| crystal | space group | case | functional | remark | result |
|---|---|---|---|---|---|
| monoclinic SbS2 | No. 12 | mobile holes (h⁺) | HSE06 with spin–orbit coupling | - | Seebeck coefficient at 900 K (doping 1e+18 per cm³) 681 μV/K; Seebeck coefficient at 900 K (doping 1e+19 per cm³) 483 μV/K; Seebeck coefficient at 900 K (doping 1e+20 per cm³) 291 μV/K; Seebeck coefficient at 900 K (doping 1e+21 per cm³) 127 μV/K |
| PbZrS3 | Pnma | holes | HSE06 with spin–orbit coupling | - | Seebeck coefficient at 900 K (doping 1e+18 per cm³) 679 μV/K; Seebeck coefficient at 900 K (doping 1e+19 per cm³) 481 μV/K; Seebeck coefficient at 900 K (doping 1e+20 per cm³) 286 μV/K; Seebeck coefficient at 900 K (doping 1e+21 per cm³) 116 μV/K |
| NH4Ge3O4(BO4) | P-1 | electrons | HSE06 with spin–orbit coupling | - | Seebeck coefficient at 900 K (doping 1e+18 per cm³) -547 μV/K; Seebeck coefficient at 900 K (doping 1e+19 per cm³) -350 μV/K; Seebeck coefficient at 900 K (doping 1e+20 per cm³) -166 μV/K |
| antifluorite Rb2S | Fm-3m | electrons | HSE06 with spin–orbit coupling | - | Seebeck coefficient at 900 K (doping 1e+18 per cm³) -504 μV/K; Seebeck coefficient at 900 K (doping 1e+19 per cm³) -308 μV/K; Seebeck coefficient at 900 K (doping 1e+20 per cm³) -132 μV/K |
| KTlCl4 | I41/a | holes | HSE06 with spin–orbit coupling | The holes are so heavy that they may hop rather than move in bands, which the calculation assumes | Seebeck coefficient at 900 K (doping 1e+18 per cm³) 848 μV/K; Seebeck coefficient at 900 K (doping 1e+19 per cm³) 649 μV/K; Seebeck coefficient at 900 K (doping 1e+20 per cm³) 451 μV/K; Seebeck coefficient at 900 K (doping 1e+21 per cm³) 254 μV/K |
| tetragonal HfO2 | - | mobile holes (h⁺) | r²SCAN with spin–orbit coupling | - | Seebeck coefficient at 900 K (doping 1e+18 per cm³) 916 μV/K; Seebeck coefficient at 900 K (doping 1e+19 per cm³) 718 μV/K; Seebeck coefficient at 900 K (doping 1e+20 per cm³) 519 μV/K; Seebeck coefficient at 900 K (doping 1e+21 per cm³) 322 μV/K |
| Mg3SeS2 | Immm | holes | r²SCAN with spin–orbit coupling | - | Seebeck coefficient at 900 K (doping 1e+18 per cm³) 722 μV/K; Seebeck coefficient at 900 K (doping 1e+19 per cm³) 524 μV/K; Seebeck coefficient at 900 K (doping 1e+20 per cm³) 328 μV/K; Seebeck coefficient at 900 K (doping 1e+21 per cm³) 154 μV/K |
| Ag2AlBS4 | I-4 | holes | HSE06 with spin–orbit coupling | - | Seebeck coefficient at 900 K (doping 1e+18 per cm³) 785 μV/K; Seebeck coefficient at 900 K (doping 1e+19 per cm³) 587 μV/K; Seebeck coefficient at 900 K (doping 1e+20 per cm³) 389 μV/K; Seebeck coefficient at 900 K (doping 1e+21 per cm³) 199 μV/K |
| monoclinic Cu2GeSe3 | No. 9 | n-type conduction | r²SCAN with spin–orbit coupling | The undoped crystal's own electrons and holes change the coefficient by 10 μV/K or more up to 10¹⁸ per cm³ at 300 K, up to 10²⁰ at 600 K and up to 10²⁰ at 900 K, and the second set's often at heavier doping and lower temperature too. Those values hang on the gap, and on giving electrons and holes the same relaxation time. r2SCAN usually makes a gap too narrow. HSE06 gives these bands a gap of 0.42 eV | Seebeck coefficient at 900 K (doping 1e+18 per cm³) -27 μV/K; Seebeck coefficient at 900 K (doping 1e+19 per cm³) -40 μV/K; Seebeck coefficient at 900 K (doping 1e+20 per cm³) -125 μV/K; Seebeck coefficient at 900 K (doping 1e+21 per cm³) -88 μV/K |
| monoclinic K2(HCO3)F·H2O | No. 11 | mobile holes (h⁺) | HSE06 with spin–orbit coupling | The holes are so heavy that they may hop rather than move in bands, which the calculation assumes | Seebeck coefficient at 900 K (doping 1e+18 per cm³) 828 μV/K; Seebeck coefficient at 900 K (doping 1e+19 per cm³) 630 μV/K; Seebeck coefficient at 900 K (doping 1e+20 per cm³) 431 μV/K; Seebeck coefficient at 900 K (doping 1e+21 per cm³) 227 μV/K |
| rhombohedral Sc2Te3 | No. 148 | n-type conduction | r²SCAN with spin–orbit coupling | The undoped crystal's own electrons and holes change the coefficient by 10 μV/K or more up to 10¹⁹ per cm³ at 300 K, up to 10²⁰ at 600 K and up to 10²⁰ at 900 K, and the second set's often at heavier doping and lower temperature too. Those values, of which some even have their sign reversed, hang on the gap, and on giving electrons and holes the same relaxation time. r2SCAN usually makes a gap too narrow. HSE06 gives these bands a gap of 0.56 eV | Seebeck coefficient at 900 K (doping 1e+18 per cm³) 99 μV/K; Seebeck coefficient at 900 K (doping 1e+19 per cm³) 84 μV/K; Seebeck coefficient at 900 K (doping 1e+20 per cm³) -101 μV/K; Seebeck coefficient at 900 K (doping 1e+21 per cm³) -146 μV/K |
| ThNBr | P4/nmm | electrons | HSE06 with spin–orbit coupling | - | Seebeck coefficient at 900 K (doping 1e+18 per cm³) -573 μV/K; Seebeck coefficient at 900 K (doping 1e+19 per cm³) -376 μV/K; Seebeck coefficient at 900 K (doping 1e+20 per cm³) -188 μV/K; Seebeck coefficient at 900 K (doping 1e+21 per cm³) -49 μV/K |
| orthorhombic SbSe | No. 44 | mobile holes (h⁺) | r²SCAN with spin–orbit coupling | The undoped crystal's own electrons and holes change the coefficient by 10 μV/K or more up to 10²⁰ per cm³ at 300 K, up to 10²⁰ at 600 K and up to 10²⁰ at 900 K, and the second set's often at heavier doping and lower temperature too. Those values, of which some even have their sign reversed, hang on the overlap, and on giving electrons and holes the same relaxation time. r2SCAN can close a real gap. HSE06 gives these bands a gap of 0.02 eV | Seebeck coefficient at 900 K (doping 1e+18 per cm³) -18 μV/K; Seebeck coefficient at 900 K (doping 1e+19 per cm³) -8 μV/K; Seebeck coefficient at 900 K (doping 1e+20 per cm³) 73 μV/K; Seebeck coefficient at 900 K (doping 1e+21 per cm³) 102 μV/K |
| tetragonal Ru4Al3B2 | No. 123 | mobile holes (h⁺) | r²SCAN with spin–orbit coupling | The undoped crystal's own electrons and holes change the coefficient by 10 μV/K or more up to 10²¹ per cm³ at 300 K, up to 10²¹ at 600 K and up to 10²¹ at 900 K, and the second set's often at heavier doping and lower temperature too. Those values hang on the overlap, and on giving electrons and holes the same relaxation time. r2SCAN can close a real gap. HSE06 gives these bands no gap | Seebeck coefficient at 900 K (doping 1e+18 per cm³) 7 μV/K; Seebeck coefficient at 900 K (doping 1e+19 per cm³) 7 μV/K; Seebeck coefficient at 900 K (doping 1e+20 per cm³) 7 μV/K; Seebeck coefficient at 900 K (doping 1e+21 per cm³) 7 μV/K |
| triclinic InPSe3S | No. 1 | n-type conduction | r²SCAN with spin–orbit coupling | - | Seebeck coefficient at 900 K (doping 1e+18 per cm³) -642 μV/K; Seebeck coefficient at 900 K (doping 1e+19 per cm³) -445 μV/K; Seebeck coefficient at 900 K (doping 1e+20 per cm³) -255 μV/K; Seebeck coefficient at 900 K (doping 1e+21 per cm³) -113 μV/K |
| hexagonal BaTaS3 | No. 194 | mobile holes (h⁺) | r²SCAN with spin–orbit coupling | The undoped crystal's own electrons and holes change the coefficient by 10 μV/K or more up to 10²¹ per cm³ at 300 K, up to 10²¹ at 600 K and up to 10²¹ at 900 K, and the second set's often at heavier doping and lower temperature too. Those values, of which some even have their sign reversed, hang on the overlap, and on giving electrons and holes the same relaxation time. r2SCAN can close a real gap | Seebeck coefficient at 900 K (doping 1e+18 per cm³) 4 μV/K; Seebeck coefficient at 900 K (doping 1e+19 per cm³) 4 μV/K; Seebeck coefficient at 900 K (doping 1e+20 per cm³) 3 μV/K; Seebeck coefficient at 900 K (doping 1e+21 per cm³) -3 μV/K |
| monoclinic RbGaH2AsO4F3 | No. 15 | n-type conduction | r²SCAN with spin–orbit coupling | - | Seebeck coefficient at 900 K (doping 1e+18 per cm³) -561 μV/K; Seebeck coefficient at 900 K (doping 1e+19 per cm³) -364 μV/K; Seebeck coefficient at 900 K (doping 1e+20 per cm³) -178 μV/K |
| cubic Ca6Si2O | No. 225 | n-type conduction | HSE06 with spin–orbit coupling | - | Seebeck coefficient at 900 K (doping 1e+18 per cm³) -353 μV/K; Seebeck coefficient at 900 K (doping 1e+19 per cm³) -321 μV/K; Seebeck coefficient at 900 K (doping 1e+20 per cm³) -156 μV/K; Seebeck coefficient at 900 K (doping 1e+21 per cm³) -87 μV/K |
| monoclinic AgMg2InSe4 | No. 8 | n-type conduction | HSE06 with spin–orbit coupling | - | Seebeck coefficient at 900 K (doping 1e+18 per cm³) -414 μV/K; Seebeck coefficient at 900 K (doping 1e+19 per cm³) -225 μV/K; Seebeck coefficient at 900 K (doping 1e+20 per cm³) -84 μV/K |
| hexagonal MoS2 | No. 187 | mobile holes (h⁺) | r²SCAN with spin–orbit coupling | - | Seebeck coefficient at 900 K (doping 1e+18 per cm³) 639 μV/K; Seebeck coefficient at 900 K (doping 1e+19 per cm³) 449 μV/K; Seebeck coefficient at 900 K (doping 1e+20 per cm³) 257 μV/K; Seebeck coefficient at 900 K (doping 1e+21 per cm³) 112 μV/K |
| rhombohedral InAlO2 | No. 166 | mobile holes (h⁺) | r²SCAN with spin–orbit coupling | The undoped crystal's own electrons and holes change the coefficient by 10 μV/K or more up to 10¹⁸ per cm³ at 300 K, up to 10¹⁹ at 600 K and up to 10¹⁹ at 900 K, and the second set's often at heavier doping and lower temperature too. Those values hang on the gap, and on giving electrons and holes the same relaxation time. r2SCAN usually makes a gap too narrow. HSE06 gives these bands a gap of 0.38 eV | Seebeck coefficient at 900 K (doping 1e+18 per cm³) 96 μV/K; Seebeck coefficient at 900 K (doping 1e+19 per cm³) 124 μV/K; Seebeck coefficient at 900 K (doping 1e+20 per cm³) 95 μV/K |
| fergusonite NdNbO4 | - | n-type conduction | DFT-HSE06 | - | Seebeck coefficient at 900 K (doping 1e+18 per cm³) -771 μV/K; Seebeck coefficient at 900 K (doping 1e+19 per cm³) -573 μV/K; Seebeck coefficient at 900 K (doping 1e+20 per cm³) -376 μV/K; Seebeck coefficient at 900 K (doping 1e+21 per cm³) -190 μV/K |
| orthorhombic CoAs2 | No. 58 | mobile holes (h⁺) | HSE06 with spin–orbit coupling | - | Seebeck coefficient at 900 K (doping 1e+18 per cm³) -4 μV/K; Seebeck coefficient at 900 K (doping 1e+19 per cm³) -4 μV/K; Seebeck coefficient at 900 K (doping 1e+20 per cm³) -4 μV/K; Seebeck coefficient at 900 K (doping 1e+21 per cm³) -1 μV/K |
| hexagonal BaGa4O7 | No. 176 | mobile holes (h⁺) | HSE06 with spin–orbit coupling | - | Seebeck coefficient at 900 K (doping 1e+18 per cm³) 862 μV/K; Seebeck coefficient at 900 K (doping 1e+19 per cm³) 664 μV/K; Seebeck coefficient at 900 K (doping 1e+20 per cm³) 466 μV/K; Seebeck coefficient at 900 K (doping 1e+21 per cm³) 269 μV/K |